Computed values

tantalum niobium nitride (TaNbN₂) [P4/mmm] was studied in PBEsol, where its mean atomic volume equals 10.5 Å3/atom.
Within r2SCAN linear response, Monte Carlo, orthorhombic YFeO3 [Pnma] (transition: Néel) is found to have a T_N (linear response) of 632 K. When YFeO3 (Pnma) is measured, the Néel temperature is 648 K (weak ferromagnet (canted antiferromagnet)).
Within HSE06@PBE, Mg₄SeTe₃ [P3m1] is found to have a calculated band gap of 2.70 eV.
TiNbSi2 [Fm-3m] was studied in optB88-vdW, where its average DOS within approximately ±0.2 eV of the Fermi level equals 1.086 states/eV per atom and its mean Fermi velocity ⟨vF⟩ equals 3.247 10⁵ m/s.